Calculated properties

According to r2SCAN+rVV10, TaSe4 [C2/c] has a surface energy weighted by Wulff facet area fractions of 0.28 J/m², a percentage of total facet area from the dominant form in the equilibrium morphology of 54 %, a Wulff shape flatness of 1.38, a crystal elongation from the Wulff construction of 2.4 and a formation energy E_f of 5 nm NPs of -0.505 eV per atom.
According to DFT (r2SCAN), Hf3HgC2 [P6_3/mmc] has a surface energy weighted by Wulff facet area fractions of 1.98 J/m², a percentage of total facet area from the dominant form in the equilibrium morphology of 41 %, a Wulff shape flatness of 1.12, a crystal elongation from the Wulff construction of 1, an equilibrium crystal shape (ECS) sphericity Ψ of 0.90 and a formation energy E_f of 5 nm NPs of -0.609 eV per atom.
According to r2SCAN+D4, 1T'-MoTe2 has a surface energy weighted by Wulff facet area fractions of 0.32 J/m², a percentage of total facet area from the dominant form in the equilibrium morphology of 62 %, a Wulff shape flatness of 3.85, a crystal elongation from the Wulff construction of 1.06, an equilibrium crystal shape (ECS) sphericity Ψ of 0.69 and a formation energy E_f of 5 nm NPs of -0.204 eV per atom.
According to DFT (r2SCAN), Cs2ZrTe3O12 [R-3m] has a surface energy weighted by Wulff facet area fractions of 1.06 J/m², a Wulff shape flatness of 1 and a formation energy E_f of 5 nm NPs of -1.649 eV per atom.
At the r2SCAN+rVV10 level, NaZn3GaSe5 [P2_13] shows a surface energy weighted by Wulff facet area fractions of 0.42 J/m², a percentage of total facet area from the dominant form in the equilibrium morphology of 100 %, a Wulff shape flatness of 1, a crystal elongation from the Wulff construction of 1, an equilibrium crystal shape (ECS) sphericity Ψ of 0.90 and a formation energy E_f of 5 nm NPs of -0.780 eV per atom.